Computed values

WMoSe4 (P-6m2) (P-6m2 order with 50% unlike pairs) was studied in SevenNet-0+D3(BJ) (machine-learned potential), where its ΔE_f equals -0.70 eV atom⁻¹.
WTi2O6 (P-31m, trigonal) was studied in DFT-r2SCAN, where its net magnetic moment μ equals 0.22 Bohr magnetons per atom.
Within r2SCAN with HSE06 band edges, F on O's site in B-Nb2O5 (C2/c) (site 8f at 0.11 0.45 0.97) (remark: further charges may be stable) is found to have an unpaired electron count at charge +1 of 0.00 and an unpaired electron count at charge 0 of 1.
Within r2SCAN+U shifted to the HSE06 gap, YCrGeO5 (Pbam, orthorhombic) is found to have an absorption threshold for vertical transitions at α = 1 μm⁻¹ of 5.03 eV, a computed absorption edge offset above E_g of 0.26 eV, an absorption threshold for vertical transitions at α = 10 μm⁻¹ of 5.40 eV, a 589 nm absorption coefficient due to k-conserving transitions of 0.00 per μm and a photovoltaic efficiency limit of a 0.5 μm film from direct optical transitions of 0.0 %.
Sc11VW12O48 (P2/m) was studied in r2SCAN+U, where its shear modulus G equals 102 GPa and its Young's modulus (Y) equals 264 GPa.
Zn(H2PO4)2·2H2O (P21/c, monoclinic) was studied in r2SCAN+rVV10, where its cell volume per atom equals 8.7 Å³ per atom.
Within r2SCAN+rVV10, Bi8Ge7TcTe20 (P1, triclinic) is found to have a largest atomic magnetic moment of 3.34 μB, a net magnetization of 0.00 T and an energy of the lowest non-ferromagnetic order relative to the ferromagnetic state of -12 meV per magnetic atom.
Within DFT-r2SCAN, the (100) facet of TiGeSb (P4/nmm, tetragonal) (a half layer of TiGeSb termination above TiGeSb) is found to have a surface relaxation Δz of the outer Ti atoms (relative to the slab center, outward positive) of -0.18 Å, a surface relaxation Δz of the outer Sb atoms (relative to the slab center, outward positive) of 0.06 Å and a surface relaxation Δz of the outer Ge atoms (relative to the slab center, outward positive) of 0.01 Å.
Within DFT-r2SCAN, Na2Ba4Ru2O11 (Amm2, orthorhombic) is found to have an electron effective mass along c of 7.1 m₀, an electron effective mass along b of 7.3 m₀ and an electron effective mass along a of 18 m₀.
Within HISS, TaTiSi (P4/nmm) (on the lattice of ZrTiSi) is found to have a DOS within ~0.2 eV of E_F of 0.450 states/eV per atom.
Within BEEF-vdW, a cobalt dopant on a germanium site (Co_Ge) in L12 Ni3Ge (Pm-3m, cubic) (1 in 8) is found to have a DOS within ~0.4 eV of E_F of 0.857 states/eV per atom, a spin polarization P close to the Fermi level of -27.28 %, a total magnetic moment per cell of 5.425 μB and a largest on-site spin moment of 1.968 μB.
Within r2SCAN+rVV10, V2ZrS4Te2 (P-3m1) is found to have a DOS within ~0.2 eV of E_F of 0.564 states/eV per atom, a spin polarization P close to the Fermi level of 75.06 % and a largest on-site spin moment of 1.486 μB.
Y10Ge3Te3 (P-62m) was studied in DFT-r2SCAN, where its net magnetization equals 0.085 T and its spin polarisation P(E_F) equals -7 %.
Mg2Ag3Zn2 (C2/m) was studied in DFT-r2SCAN, where its avg. Bader vol. (Mg) equals 6.2 Å^3, its avg. Bader vol. (Ag) equals 22.8 Å^3 and its avg. Bader vol. (Zn) equals 18.4 Å^3.
BaSn2Te3 (P-3m1, trigonal) (P-3m1 order with 17% unlike pairs) was studied in DFT-HSE06, where its ΔE relative to the P-3m1 ordered structure (33% unlike pairs) equals -12.02 meV/atom.
Ta5Al3 (P-4m2, tetragonal) was studied in DFT-r2SCAN, where its cell volume per atom equals 17.1 Å³ per atom.
Within a dielectric-dependent hybrid + SOC, the Ca0.5Ba0.5ZrO3/SrTi0.5Hf0.5O3 interface, (001) orientation, at the in-plane lattice constant of SrTi0.5Hf0.5O3 is found to have a band offset VBM(first layer) − VBM(second layer) of -0.284 eV, a computed band gap of the first layer of 5.480 eV and a computed band gap of the second layer of 4.728 eV.
Within r2SCAN+rVV10 with HSE06 band edges, an aluminum dopant on a silicon site (Al_Si) in Cu2HgSiTe3Se (Cm, monoclinic) (in the growth that favours it most) is found to have an E_f(q = 0, E_F = E_VBM) of 0.71 eV and an E_f(q = -1, E_F = E_VBM) of 0.73 eV.
Within r2SCAN+rVV10, a film of cubic YB12(100) on rhombohedral RbLaO2(10-14) (remark: this method failed a lab check: work of separation) is found to have an interfacial work of separation of 1.54 J m⁻².
Sr2HfVO6 (C2/m) was studied in DFT-HSE06, where its computed energy gap equals 2.41 eV.
Within DFT-r2SCAN, VIrCo (P63/mmc, hexagonal) (-0.75% biaxial strain in the (0001) plane) is found to have a computed energy gap of 0.00 eV.
Within DFT-r2SCAN, SrPt2CuSi2 (P-3m1, trigonal) is found to have a shear modulus G of 35.1 GPa, a Young's modulus (Y) of 95.2 GPa, a lateral contraction ratio ν of 0.36, a volumetric mass density of 9.10 g/cm^3, a bulk modulus (K) of 106 GPa and a universal elastic anisotropy index of 3.2.
ordered Hf0.5Ti0.5Zn (P4/mmm, tetragonal) was studied in DFT-r2SCAN, where its Hf–Zn nearest-neighbor distance equals 2.84 Å and its Ti–Zn nearest-neighbor distance equals 2.84 Å.
amorphous Hf-Y-La-O (cation ratio Hf:Y:La = 76:18:6) was studied in r2SCAN+rVV10 (remark: a learned potential made the glass), where its minimum thermal conductivity at 300 K (Cahill-Pohl model) equals 0.91 W/m·K, its Cahill-Pohl minimum thermal conductivity at high temperature equals 1.0 W/m·K, its P-wave velocity V_P equals 4.78 km s⁻¹ and its shear wave velocity equals 2.53 km s⁻¹.
Within DFT-r2SCAN, Ge (germanium) (P42/mnm, tetragonal) is found to have an incompressibility of 59 GPa. Experiment gives Ge (diamond, Fd-3m) a bulk modulus of 75 GPa (300 K).
Within r2SCAN+rVV10, Tl2MgCl3F (Immm, orthorhombic) is found to have a mean Bader charge on thallium atoms of 0.75 e, a mean Bader charge on magnesium atoms of 1.77 e, a mean Bader charge on chlorine atoms of -0.78 e and a mean Bader charge on fluorine atoms of -0.91 e.
Within r2SCAN+rVV10, Co2SbTe2 (P63/mmc, hexagonal) is found to have a number of 3d electrons per cobalt atom in filled states of 8.0, a cobalt 3d band centre (filled states only, Fermi level at zero) of -1.71 eV, a number of 5s electrons per antimony atom in filled states of 1.7, an antimony 5s band centre (filled states only, Fermi level at zero) of -9.96 eV, a number of 5p electrons per antimony atom in filled states of 3.4 and an antimony 5p band centre (filled states only, Fermi level at zero) of -4.10 eV.
Within DFT-r2SCAN, CeYCu2O2Te2 (P4mm, tetragonal) is found to have a hull distance of 37 meV/atom, a cohesive energy of the solid of 5.27 eV atom⁻¹, a volumetric mass density of 6.91 g/cm^3 and an E_form (SOC) of -2.006 eV atom⁻¹.
Ti4PN2 (Cmcm, orthorhombic) was studied in DFT-r2SCAN, where its imaginary part of the interband dielectric function at 3 eV equals 12 and its imaginary part of the interband dielectric function at 5 eV equals 9.2.
TlAlI4 (P21/c, monoclinic) was studied in r2SCAN+rVV10, where its computed spin-orbit-corrected direct band-gap energy equals 3.25 eV.
Within DFT-r2SCAN, Pb2Cu(BO3)2 (P21/c, monoclinic) is found to have a specific heat at constant volume at 298 K of 0.320 kJ/(kg K).
Within TASK, ordered Sn0.5Ge0.5S0.25Te0.75 (R3m, rhombohedral) is found to have an electron band mass of 0.22 m₀.